Computed values

At the r2SCAN with spin–orbit coupling level, Bi4SiSe7 in P-3m1 (remark: The undoped crystal's own electrons and holes change the coefficient by 10 μV/K or more up to 10¹⁹ per cm³ at 300 K, up to 10²⁰ at 600 K and up to 10²¹ at 900 K, and the second set's often at heavier doping and lower temperature too. Those values, of which some even have their sign reversed, hang on the gap, and on giving electrons and holes the same relaxation time. r2SCAN usually makes a gap too narrow. HSE06 gives these bands a gap of 0.22 eV) shows a Seebeck coefficient along a at zero doping and T = 300 K of -138 uV/K, a Seebeck coefficient along a at zero doping and T = 600 K of -99 uV/K and a Seebeck coefficient along a at zero doping and T = 900 K of -97 uV/K.

According to HSE06 with spin–orbit coupling, changchengite (BiIrS) has an undoped Seebeck coefficient at 600 K of 364 uV/K and an undoped Seebeck coefficient at 900 K of 247 uV/K.

According to HSE06 with spin–orbit coupling, ZrNiGe in Pnma has a Seebeck coefficient along a at zero doping and T = 300 K of 20 uV/K, a Seebeck coefficient along a at zero doping and T = 600 K of 21 uV/K, a Seebeck coefficient along a at zero doping and T = 900 K of -3 uV/K, a Seebeck coefficient Sb of the undoped material at 300 K of -19 uV/K, a Seebeck coefficient Sb of the undoped material at 600 K of -20 uV/K and a Seebeck coefficient Sb of the undoped material at 900 K of -12 uV/K.

According to r2SCAN with spin–orbit coupling, Bi2S3 in C2/m (remark: The undoped crystal's own electrons and holes change the coefficient by 10 μV/K or more up to 10¹⁹ per cm³ at 600 K and up to 10²⁰ at 900 K, and the second set's often at heavier doping and lower temperature too. Those values, of which some even have their sign reversed, hang on the gap, and on giving electrons and holes the same relaxation time. r2SCAN usually makes a gap too narrow. HSE06 gives these bands a gap of 0.62 eV) has a Seebeck coefficient α (undoped, direction of maximum σ, T = 300 K) of -666 uV/K, a Seebeck coefficient α (undoped, direction of maximum σ, T = 600 K) of -418 uV/K, a Seebeck coefficient α (undoped, direction of maximum σ, T = 900 K) of -321 uV/K, a Seebeck coefficient α without doping (second most conductive axis, T = 300 K) of 312 uV/K, a Seebeck coefficient α without doping (second most conductive axis, T = 600 K) of -150 uV/K and a Seebeck coefficient α without doping (second most conductive axis, T = 900 K) of -98 uV/K.